Computed values

Formula  Space group  Functional  Result
LiUO₂(PO₄)  P1̄  r²SCAN  EFG tensor eigenvalue Vzz for Li 0.104 ×10²¹ V/m²; electric field gradient asymmetry η at the lithium nucleus 0.38; magnitude of e²qQ/h at the Li site 0.101 MHz; Li NQR frequency ν_NQR (highest line) 0.052 MHz; EFG tensor eigenvalue Vzz for P 0.85 ×10²¹ V/m²; electric field gradient asymmetry η at the phosphorus nucleus 0.33
CaRuRhC₂  I4̄m2  r²SCAN  EFG tensor eigenvalue Vzz for Ca -2.39 ×10²¹ V/m²; electric field gradient asymmetry η at the calcium nucleus 0.00; magnitude of e²qQ/h at the Ca site 2.35 MHz; Ca NQR frequency ν_NQR (highest line) 0.505 MHz; EFG tensor eigenvalue Vzz for Ru 8.00 ×10²¹ V/m²; electric field gradient asymmetry η at the ruthenium nucleus 0.00
C₂₁H₁₄N₂O  P2₁  r2SCAN+rVV10  EFG tensor eigenvalue Vzz for O -13.2 ×10²¹ V/m²; electric field gradient asymmetry η at the oxygen nucleus 0.73; magnitude of e²qQ/h at the O site 8.17 MHz; O NQR frequency ν_NQR (highest line) 2.26 MHz
Tl₃MnIn₃Cl₈  R3̄m  r2SCAN+U+rVV10  EFG tensor eigenvalue Vzz for Tl 7.91 ×10²¹ V/m²; electric field gradient asymmetry η at the thallium nucleus 0.42; EFG tensor eigenvalue Vzz for Mn 0.082 ×10²¹ V/m²; electric field gradient asymmetry η at the manganese nucleus 0.00; magnitude of e²qQ/h at the Mn site 0.651 MHz; Mn NQR frequency ν_NQR (highest line) 0.195 MHz
V₂AuGa  P4/mmm  r²SCAN  EFG tensor eigenvalue Vzz for V 2.04 ×10²¹ V/m²; electric field gradient asymmetry η at the vanadium nucleus 0.32; magnitude of e²qQ/h at the V site 2.56 MHz; V NQR frequency ν_NQR (highest line) 0.544 MHz; EFG tensor eigenvalue Vzz for Ga -6.23 ×10²¹ V/m²; electric field gradient asymmetry η at the gallium nucleus 0.00
Ti₂V  Cmmm  r²SCAN  EFG tensor eigenvalue Vzz for V -0.96 ×10²¹ V/m²; electric field gradient asymmetry η at the vanadium nucleus 0.11; magnitude of e²qQ/h at the V site 1.21 MHz; V NQR frequency ν_NQR (highest line) 0.258 MHz
YMgPd₅As₂  P4/mmm  r²SCAN  EFG tensor eigenvalue Vzz for As 14.9 ×10²¹ V/m²; electric field gradient asymmetry η at the arsenic nucleus 0.00; magnitude of e²qQ/h at the As site 112 MHz; As NQR frequency ν_NQR (highest line) 55.9 MHz
Y₄IrTe₂S  P2/m  r2SCAN+rVV10  EFG tensor eigenvalue Vzz for S -1.26 ×10²¹ V/m²; electric field gradient asymmetry η at the sulfur nucleus 0.33; magnitude of e²qQ/h at the S site 2.11 MHz; S NQR frequency ν_NQR (highest line) 1.07 MHz
La₂Mg₃Cu₂Al  Cm  r²SCAN  EFG tensor eigenvalue Vzz for Al 1.09 ×10²¹ V/m²; electric field gradient asymmetry η at the aluminum nucleus 0.02; magnitude of e²qQ/h at the Al site 3.87 MHz; Al NQR frequency ν_NQR (highest line) 1.16 MHz
double perovskite Sm₂MgIrO₆  -  r²SCAN  EFG tensor eigenvalue Vzz for Mg 0.77 ×10²¹ V/m²; electric field gradient asymmetry η at the magnesium nucleus 0.22; magnitude of e²qQ/h at the Mg site 3.72 MHz; Mg NQR frequency ν_NQR (highest line) 1.11 MHz
Ti₃Pt₃Zn₂  Immm  r²SCAN  EFG tensor eigenvalue Vzz for Zn -2.12 ×10²¹ V/m²; electric field gradient asymmetry η at the zinc nucleus 0.02; magnitude of e²qQ/h at the Zn site 6.26 MHz; Zn NQR frequency ν_NQR (highest line) 1.88 MHz
Ba3Fe2TiO9  P-3m1  r2SCAN+U  EFG tensor eigenvalue Vzz for Ti 0.165 ×10²¹ V/m²; electric field gradient asymmetry η at the titanium nucleus 0.00; magnitude of e²qQ/h at the Ti site 0.983 MHz; Ti NQR frequency ν_NQR (highest line) 0.211 MHz
CaCuAuP  P4/nmm  r²SCAN  EFG tensor eigenvalue Vzz for Ca 0.10 ×10²¹ V/m²; electric field gradient asymmetry η at the calcium nucleus 0.00; magnitude of e²qQ/h at the Ca site 0.094 MHz; Ca NQR frequency ν_NQR (highest line) 0.020 MHz; EFG tensor eigenvalue Vzz for Cu 1.46 ×10²¹ V/m²; electric field gradient asymmetry η at the copper nucleus 0.00
MgCu₄Ge₂  R3̄m  r²SCAN  EFG tensor eigenvalue Vzz for Mg -0.45 ×10²¹ V/m²; electric field gradient asymmetry η at the magnesium nucleus 0.00; magnitude of e²qQ/h at the Mg site 2.15 MHz; Mg NQR frequency ν_NQR (highest line) 0.646 MHz; EFG tensor eigenvalue Vzz for Ge -1.53 ×10²¹ V/m²; electric field gradient asymmetry η at the germanium nucleus 0.00
SrZn2GeSi  I4mm  r²SCAN  EFG tensor eigenvalue Vzz for Si 2.53 ×10²¹ V/m²; electric field gradient asymmetry η at the silicon nucleus 0.00
Y₃AgSnSe₇  P6₃  r²SCAN  EFG tensor eigenvalue Vzz for Ag 12.1 ×10²¹ V/m²; electric field gradient asymmetry η at the silver nucleus 0.00; EFG tensor eigenvalue Vzz for Y -4.51 ×10²¹ V/m²; electric field gradient asymmetry η at the yttrium nucleus 0.29; EFG tensor eigenvalue Vzz for Sn -2.58 ×10²¹ V/m²; electric field gradient asymmetry η at the tin nucleus 0.00